First-principles data

Task: estimate the r²SCAN result for CrCo2Ru (P4/mmm).
Answer: Curie temperature 1790 K, mean field temperature 2100 K and magnon bandwidth 711 meV

Q: What does r²SCAN give for CrSnSeF2 (P4/mmm, no. 123)?
A: The bulk modulus is 65 GPa.